tetragonal ZnK2GeSe4 (I-42m) by r²SCAN => calculated smallest valence-to-conduction band separation at the same k-point 2.25 eV
rhombohedral ordered Hg0.5Cd0.5Se0.5S0.5 (R3m), F_Se, in the growth that favours it most by r2SCAN+rVV10 with HSE06 band edges => formation energy E_f of the defect with charge +1 for a Fermi level at the top of the valence band 0.41 eV, formation energy E_f of the defect with charge 0 for a Fermi level at the top of the valence band 1.09 eV, formation energy E_f of the defect with charge -1 for a Fermi level at the top of the valence band 2.31 eV
orthorhombic scandium orthophosphate (C222_1) by r²SCAN => formation enthalpy -3.02 eV/atom
monoclinic YAgC2O6 (C2/c) by r²SCAN => density of states effective mass for electrons 0.85 m₀, effective density of states for electrons at T = 300 K 2e+19 per cm³, energy of the next conduction band above the lowest one 1.48 eV, hole effective mass 19 m₀, m_dh* 19 m₀, effective density of states at the valence band edge at 300 K 2.1e+21 per cm³
CrSe2 (P-3m1) by r²SCAN => net magnetic moment μ 0.77 μB/atom
YGaNpO6 (P-31c) by r²SCAN => calculated VBM–CBM gap 2.08 eV
monoclinic strontium gallate (P2_1), Eu_Sr, site 2a at 0.2 0 0.04, in the growth that favours it most by r2SCAN with HSE06 band edges => formation energy E_f of the defect with charge +2 for a Fermi level at the top of the valence band -2.18 eV, formation energy E_f of the defect with charge +1 for a Fermi level at the top of the valence band -2.63 eV, formation energy E_f of the defect with charge 0 for a Fermi level at the top of the valence band 0.34 eV, formation energy E_f of the defect with charge -1 for a Fermi level at the top of the valence band 5.48 eV
tetragonal In4Sb3Se (I-42m) by r2SCAN+rVV10 => G 10 GPa, tensile modulus 28 GPa
orthorhombic Cu4AgCoTa2 (Pmm2), 1 + 1 superlattice by EAM (force field) (remark: doubtful: it relaxed to a cell whose proportions differ from the given one's by over 8%) => B_0 142 GPa
Sn4As3 (R-3m) by PBEsol + SOC => total e–ph coupling constant 0.46, relative contribution of the three lowest phonon branches to λ 14 %, SC transition temperature (Tc) 0.55 K, superconducting critical temperature T_c (anisotropic calculation) 0.61 K, critical temperature T_c estimated with McMillan's equation 0.64 K, Allen–Dynes T_c 0.66 K [measured: superconducting temperature = 1.2 K (laitakarite type)]
orthorhombic Zn5CoY6 (Immm) by r²SCAN => atomic volume 22.1 Å^3/atom
monoclinic ordered CsSn0.5Ge0.5ClBr2 (Cm), 1 + 1 superlattice by GGA-PBEsol => atomic volume 34.8 Å^3/atom
rhombohedral AlZnMg6Ba2 (R-3m) by r²SCAN => mean atoms-in-molecules (AIM) charge on Ba 1.10 e, mean atoms-in-molecules (AIM) charge on Mg 0.95 e, mean atoms-in-molecules (AIM) charge on Zn -3.90 e, mean atoms-in-molecules (AIM) charge on Al -3.99 e
orthorhombic ordered Cd0.25Zn0.75O (Pmn2_1) by r²SCAN => Δa/a_0 in percent at a ΔV/V_0 of 1% 0.32, relative change in lattice constant b (%) for a volume expansion of 1% 0.33, percentage lattice strain Δc/c at 1% volume dilatation 0.35
Mg2RuGa3 (Cmcm) by r²SCAN => ε_2^inter(0.5 eV) 50, ε_2^inter(0.75 eV) 26, ε_2^inter(1 eV) 20, ε_2^inter(1.25 eV) 17, ε_2^inter(1.5 eV) 17, ε_2^inter(2 eV) 19
tetragonal GaPd6Mo (P4/mmm) by r²SCAN => logarithmic volume derivative of the magnetic moment 1.92, bulk modulus 193 GPa
tetragonal ordered MgSe0.5Te0.5 (I-42d), -2.4% biaxial strain in the (001) plane by GGA-PBEsol => atomic volume 29.1 Å^3/atom
interface between a-Zn0.7Ti0.3O1.11N0.12 and 1L-MoTe2 by r²SCAN (remark: a learned potential made the glass; this method failed its lab check) => density ρ of the insulating film 4.634 g/cm³, electronic contribution to the insulator's dielectric constant 4.419
vertical LaOBr/WSeTe heterostructure of monolayers by r2SCAN+rVV10 => E_b 12.9 meV/Å², d_interlayer 3.74 Å, interface dipole potential step -0.0628 eV
Ir4PtAl5 (P4/mmm) by r²SCAN => mean density of states in a window of roughly ±0.2 eV centred on E_F 0.178 states/eV per atom
2H-carborundum (P6_3mc), conduction electrons by PBEsol on HSE06 bands => carrier drift mobility in the a direction at 300 K 1400 cm²/(V s), drift mobility along the c axis at 300 K 2300 cm²/(V s)
Y4IrTe3 (Cmmm) by r2SCAN+rVV10 => elastic stiffness constant C44 24.7 GPa, elastic stiffness constant C55 57.8 GPa, elastic stiffness constant C66 26.0 GPa
MnRu3Ga2 (Cmmm) by r²SCAN => orbital-resolved DOS at E_F for Mn 3d (eV⁻¹ per Mn atom) 0.26, orbital-resolved DOS at E_F for Ru 4d (eV⁻¹ per Ru atom) 0.70, orbital-resolved DOS at E_F for Ga 4s (eV⁻¹ per Ga atom) 0.012, orbital-resolved DOS at E_F for Ga 4p (eV⁻¹ per Ga atom) 0.10
trigonal HfInLiCl6 (P-31c) by r2SCAN+rVV10 => average Bader volume of Li 3.6 Å³, average Bader volume of In 30.8 Å³, average Bader volume of Hf 11.5 Å³, average Bader volume of Cl 32.5 Å³